{"formula": "AuInSb", "sg": "No. 129", "xc": "r2SCAN", "volume of the conventional unit cell (6 atoms) [Å³]": 150.4}
{"formula": "chalcopyrite AgGaSe2", "xc": "PBEsol", "volume of the conventional unit cell (16 atoms) [Å³]": 388.6}
{"formula": "InGa2AlP3Sb", "sg": "No. 6", "xc": "MACE-MPA-0+D3(BJ) (machine-learned potential)", "volume of the conventional unit cell [Å³]": 373.7, "number of atoms in the cell": 16, "volume per atom [Å³]": 23.36}
{"formula": "Sn3Sb4", "sg": "No. 176", "xc": "PBEsol", "volume of the conventional unit cell [Å³]": 392.5, "number of atoms in the cell": 14, "volume per atom [Å³]": 28.04}
{"formula": "gamma''-NbNi3", "sg": "I4/mmm", "xc": "PBEsol", "volume of the conventional unit cell (8 atoms) [Å³]": 95.32, "volume per atom [Å³]": 11.91}
{"formula": "Ba3IrO6", "sg": "C2/m", "xc": "r2SCAN", "volume of the conventional unit cell (Z = 2) [Å³]": 336.4}
{"formula": "BaEr2ZnO5", "sg": "No. 62", "xc": "r2SCAN+rVV10", "volume of the conventional unit cell [Å³]": 478.8, "number of formula units Z": 4}
{"formula": "RbNiF3", "sg": "P63/mmc", "xc": "r2SCAN+U", "volume of the conventional unit cell [Å³]": 157.3, "number of atoms in the cell": 10}